Simulation summary

monoclinic AlF3 [C2/m, no. 12] was studied in a fit to the RPA's screening (on r²SCAN's bands), where its inverse range of the screening equals 1.50 Å⁻¹.
monoclinic NbTi2Se6 [C2/m, no. 12] was studied in r²SCAN+rVV10, where its shear modulus equals 18.9 GPa, its Young's modulus equals 48.6 GPa, its Poisson ratio equals 0.28, its density equals 5.40 g/cm³, its hydrostatic bulk modulus equals 32.0 GPa and its universal anisotropy index equals 8.0.
orthorhombic Co2NiNaF8 [Cmmm, no. 65] was studied in r²SCAN+U, where its energy of formation equals -2.38 eV per atom.
Within r²SCAN+rVV10 with HSE06 band edges, a Mg2GeO4(111)/ZnO(11-20) junction is found to have a valence offset (film less substrate) of -1.11 eV and a conduction offset (film less substrate) of 1.62 eV.
trigonal Sn2Bi2Se5 [P-3m1, no. 164] was studied in r²SCAN shifted to the HSE06 gap+SOC, where its calculated onset above band gap equals 0.16 eV, its onset of direct absorption at 10 per μm equals 0.88 eV, its direct absorption at 589 nm equals 56 per μm and its efficiency of an ideal solar cell 0.5 μm thick by direct absorption equals 0.6 %.
Hole carriers in orthorhombic ordered Cd0.5Zn0.5Se [Pmn2_1, no. 31] was studied in r²SCAN+SOC, where its highest power factor over relaxation time (300 K) equals 4.7 ×10¹⁰ W/(m K² s), its highest power factor over relaxation time (600 K) equals 16 ×10¹⁰ W/(m K² s) and its highest power factor over relaxation time (900 K) equals 30 ×10¹⁰ W/(m K² s).
orthorhombic BaMn3P3O12 [Imma, no. 74] was studied in r²SCAN+U, where its gap slope with pressure equals 12.4 meV/GPa, its calculated gap slope with log volume equals -1.28 eV, its calculated least direct gap slope with log volume equals -1.28 eV, its log moment slope with log volume equals 0.09 and its hydrostatic bulk modulus equals 103 GPa.
The Bi 4f core level of rhombohedral Bi2Te3 [R-3m] (reference: bismuth, in space group 166) was studied in DFT-r2SCAN, where its binding energy from the valence band top equals 157.51 eV, its binding energy shift equals 0.51 eV, its initial state part of the shift equals 0.40 eV and its screening part of the shift equals 0.11 eV.
Within DFT-r2SCAN, rhombohedral OsThH6 [R-3m, no. 166] is found to have an energy of formation of -0.47 eV per atom.
orthorhombic AgCu2Pd2Y [Imm2, no. 44] was studied in DFT-r2SCAN, where its electrons per atom (filled shells, Ag 4d) equals 9.8 and its band centre from the Fermi level (filled shells, Ag 4d) equals -4.93 eV.
tetragonal CoMg2La2 [P4/mmm, no. 123] was studied in DFT-r2SCAN, where its absorption of a small sphere in water (400 to 700 nm) equals 24 μm²/μm³ and its absorption of a small sphere in water (700 to 1350 nm) equals 5.4 μm²/μm³.
orthorhombic Ni4ZrHf2Si4 [Immm, no. 71] was studied in DFT-r2SCAN, where its bulk modulus equals 187 GPa.